| Crystal | Space group | System | Functional | Result |
|---|---|---|---|---|
| (110)-oriented tetragonal Pd4AuZn5 surface | P4/mmm | 4.1 Å slab | r2SCAN meta-GGA | ⟨dNN⟩ 2.618 Å; film thickness measured between the outermost atomic centers 2.382 Å; minimum nearest-neighbour distance 2.604 Å |
| trigonal CoAu3Al6 | P3m1 | - | r2SCAN meta-GGA | Co-site Vzz 3.37 ×10²¹ V/m²; asymmetry parameter of the electric field gradient at Co 0.00; Co NQCC (absolute value) 34.2 MHz; highest pure quadrupole resonance frequency of cobalt 7.33 MHz |
| monoclinic Ga2Te3 | Cc | - | full matrix elements in PBEsol, on HSE06's bands | hole mobility calculated with full matrix elements 230 cm²/Vs |
| monoclinic BaAgAuSnSe4 | C2 | - | r2SCAN + SOC | magnitude of the valence-band spin splitting 0.00 meV; VB spin-splitting coefficient α 0.15 eV Å; CB spin splitting 0.00 meV; spin-splitting coefficient αCB 0.17 eV Å |